Compound	Space group	Functional	Remark	Magnetic moment [μB per formula unit]
MgMnZrS4	Imma	DFT-r2SCAN	-	0.00
Au2U	P6/mmm, no. 191	DFT-PBEsol	not the ground state	2.16
MgRh2CoC	P4/mmm	MS2	other calculations of this phase find no net moment	1.11
CrB-type YGe	Cmcm	DFT-PBE	-	0.00
MnO5Sr2V	Ima2, no. 46	PBE+U	another spin order may be lower	6.00
Cu2Se2Zn	P-4m2, no. 115	DFT-r2SCAN	-	0.00
B2 MnRh	-	DFT-PBE	other calculations of this phase find no net moment	4.04
CrPbRh2	I4/mmm, no. 139	revTPSS	-	0.00
As3Sc4Se	Cmmm, no. 65	r²SCAN+rVV10	-	0.00
FeCo3Pd	P21/m	mBEEF	another spin order may be lower	8.78
Cu4FeNi4	I4/mmm, no. 139	DFT-PBEsol	another spin order may be lower	4.54
P2PbRh2	I4/mmm, no. 139	DFT-r2SCAN	-	0.00
O6PtSr2Y	P21/c, no. 14	DFT-r2SCAN	-	1.0
BaO4Ti2	Pnma, no. 62	r²SCAN+U	-	0.00
CoH3Y	Pm-3m, no. 221	DFT-r2SCAN	-	0.00
Cu8Li15Si8	F-43m, no. 216	DFT-r2SCAN	-	0.00
Co3In2	P4/mmm	DFT-r2SCAN	another spin order may be lower	3.76
Be4CoN	C2/m, no. 12	DFT-r2SCAN	-	0.00
RbCrSnSe4	P1	optB88-vdW	another spin order may be lower	2.89
ZnIn2Te2O10	P-421m	HSE06+D3	-	0.00
F4NiV	Cmmm, no. 65	DFT-r2SCAN	-	1.00
Ba2GeLa2Se3	Pmma, no. 51	r²SCAN+rVV10	-	0.00
PPdPt4Sn	P4/mmm, no. 123	DFT-r2SCAN	-	0.00
ZrAuCd	P63/mmc	DFT-r2SCAN	-	0.00